Compound & Symmetry & Method & Result \\
\hline
F5 K1 O1 Rb2 Zr1 & I4mm & HSE06 & conventional cell volume 393.0 Å³; number of atoms in the cell 20; volume per atom 19.65 Å³ \\
wurtzite GaP & P6_3mc & MS2 & conventional cell volume 82.88 Å³; number of formula units Z 2 \\
Pb3 S1 Se2 & P-3m1 & PET-MAD-S 1.6 (machine-learned potential) & conventional cell volume (6 atoms) 171.6 Å³ \\
CGe & I212121 & PBEsol & conventional cell volume (Z = 8) 193.2 Å³ \\
Ag1 Ni4 Pd1 Sn8 & C2/m & r2SCAN+rVV10 & conventional cell volume 536.4 Å³; number of formula units Z 2 \\
Li3 Pb1 Pd4 & Cmmm & r²SCAN & conventional cell volume (Z = 2) 238.9 Å³ \\
NaAsSe2 & R3m & LAK & conventional cell volume (hexagonal axes, 12 atoms) 288.8 Å³ \\
Au1 Cs5 O2 Te1 & P4/mmm & OFR2 & conventional cell volume 338.6 Å³; number of formula units Z 1; volume per atom 37.62 Å³ \\
Co1 Ni2 Pt3 & P4/mmm & PBEsol & conventional cell volume (6 atoms) 77.18 Å³ \\
Mn1 Zr2 & I4/mmm & MACE-MPA-0 (machine-learned potential) & conventional cell volume (Z = 2) 111.6 Å³; volume per atom 18.60 Å³ \\
Be2 F6 K1 Na1 & C2/m & r²SCAN & conventional cell volume 541.6 Å³; number of formula units Z 4 \\
In2 O1 & Pn-3m & vdW-DF-C09 & conventional cell volume (6 atoms) 133.3 Å³ \\
H1 Ni1 S2 & Pmn2_1 & rev-vdW-DF2 & conventional cell volume (8 atoms) 115.2 Å³ \\
Ir2MoO7 & P21/c & r2SCAN+rVV10 & conventional cell volume 884.8 Å³; number of formula units Z 8 \\
WS3 & Pm-3m & PET-OMAD-S (machine-learned potential) & conventional cell volume 99.91 Å³; number of atoms in the cell 4 \\
In3 Li1 P4 Sr1 & P-43m & PET-OMat-S (machine-learned potential) & conventional cell volume 242.8 Å³; number of atoms in the cell 9 \\
Ag1 In3 La1 & I4mm & HSE06 & conventional cell volume 256.6 Å³; number of atoms in the cell 10; volume per atom 25.66 Å³ \\
As4 Mo1 Nb1 & P2/m & r²SCAN & conventional cell volume (12 atoms) 211.1 Å³ \\
Ta3 Te8 W1 & P-6m2 & r2SCAN+rVV10 & conventional cell volume (Z = 1) 326.4 Å³; volume per atom 27.20 Å³ \\
Co6 Sc1 Ti1 & Fm-3m & r²SCAN & conventional cell volume (32 atoms) 389.4 Å³ \\
ordered Ga0.25Al0.75Sb0.5As0.5 & P-4m2 & PBEsol & conventional cell volume 206.5 Å³; number of atoms in the cell 8 \\
Se3 Ta1 Te1 W1 & P3m1 & LDA & conventional cell volume 128.2 Å³; number of atoms in the cell 6 \\
Rb1 S4 Sb2 Tl1 & C2 & r2SCANh+SOC & conventional cell volume (Z = 2) 491.4 Å³ \\
ordered GaAs0.2Sb0.8 & Imm2 & SevenNet-0 (machine-learned potential) & conventional cell volume (20 atoms) 573.6 Å³ \\
Be2 Mg1 P2 & P-3m1 & HSE06 & conventional cell volume 70.88 Å³; number of atoms in the cell 5 \\
Cu2HgSiSe4 & I-42m & MACE-MPA-0 (machine-learned potential) & conventional cell volume (Z = 2) 374.3 Å³ \\
rock-salt LiBr & Fm-3m & LDA & conventional cell volume (Z = 4) 149.8 Å³; volume per atom 18.72 Å³ \\
Cu1 Ge2 In2 N5 & Pna2_1 & r²SCAN & conventional cell volume (40 atoms) 516.8 Å³; volume per atom 12.92 Å³ \\
Bi1 Sb2 Sc1 Se2 Te4 & Pm & r2SCAN+D3(BJ) & conventional cell volume 308.9 Å³; number of formula units Z 1; volume per atom 30.89 Å³ \\
Al1 O2 Pt3 & P-3m1 & r²SCAN & conventional cell volume (12 atoms) 144.5 Å³ \\
B82-Zr2Al & P63/mmc & r2SCAN-L & conventional cell volume (6 atoms) 122.9 Å³; volume per atom 20.49 Å³ \\
Cu3 Ga1 & Pm-3m & PET-OMAD-S (machine-learned potential) & conventional cell volume (Z = 1) 48.02 Å³ \\